Calculated properties

SrCa3Sb4S8F4 in P1, wavelength: 2090 | at 2090 nm, r2SCAN carried to HSE06's gap by Miller's rule | largest phase-matched effective d at 2090 nm 31.31 pm/V | phase-matched d²/n³ at 2090 nm 45.11 pm²/V² | powder's d at 2090 nm 46.75 pm/V | largest d for like polarisations at 2090 nm 111.21 pm/V